At the PBEsol level, LiBGeS4 in I-4 (I-4 order with 78% unlike pairs) shows an energy relative to the I-4 order with 100% unlike pairs of 33.56 meV/atom.